Calculated properties

LaNiPtSb2 [P4/nmm] was studied in r2SCAN, where its spectral extent of optical hyperbolicity equals 0.00 eV and its average interband ε₂ between 800 and 2500 nm equals 32.